DFT results

Calculations on a K-on-Na antisite in KNaTe in Pnma (in the growth that favours it most) with r²SCAN+rVV10 with HSE06 band edges yield a formation energy with Fermi level at valence band top (charge +1) of 0.08 eV and a formation energy with Fermi level at valence band top (charge 0) of 0.23 eV.

With DFT (r2SCAN), we obtain for HfPd2P2 in P-3m1 a density of 9.205 g/cm³, a mean distance to the nearest neighbour of 2.435 Å, a lattice constant a of 3.900 Å, a lattice constant c of 6.207 Å and a mean distance from the Hf site to its 6 nearest neighbours of 2.689 Å.

With WC, we obtain for KAg2PCl6 in R3 (+3% biaxial strain in the (0001) plane) a mean electron mass of 1.15 m_e.

Calculations on La2Rh4Zn3 in R-3m with DFT (r2SCAN) yield a calculated band gap of 0.0 eV.

Calculations on Cd3IrAu2 in P4/mmm with DFT (PBEsol) yield a lowest optical phonon at the zone centre (negative if imaginary) of 46.99 cm⁻¹.

With r²SCAN+rVV10, we obtain for Cs2CoTiS4 in Fddd a field gradient Vzz (S) of -4.06 ×10²¹ V/m², a field gradient's asymmetry (S) of 0.94, a quadrupole coupling size (S) of 6.82 MHz and a highest NQR line (S) of 3.88 MHz.

Calculations on the Sr 3d core level of orthorhombic SrSnO3 in Pnma (reference: strontium, in space group 225) with DFT (r2SCAN) yield a binding energy from the valence band top of 131.03 eV, a binding energy shift of -3.17 eV, an initial state part of the shift of -4.92 eV and a screening part of the shift of 1.75 eV.

Calculations on V3InC in Cmcm with DFT (r2SCAN) yield an elastic constant (C44) of 75.0 GPa, an elastic constant (C55) of 89.2 GPa and an elastic constant (C66) of 89.2 GPa.

With DFT (r2SCAN), we obtain for FrTcO4 in I4_1/amd a r2SCAN gap without the coupling of 3.99 eV.

Calculations on Na2TaNbO6 in Imm2 with MACE-MPA-0 (machine-learned potential) yield a volume of 13 Å³/atom.

With DFT (r2SCAN), we obtain for Pr2SiO4(CO3) in P-1 a nearest neighbours (C–O) of 1.28 Å, a nearest neighbours (Si–O) of 1.62 Å and a nearest neighbours (Pr–O) of 2.42 Å.

With hybrid DFT (HSE06), we obtain for a Sr2YSbO6(01-12) slab in R-3 (2 O termination above YSb, from the bulk band edges) a surface ionization energy of 6.4 eV.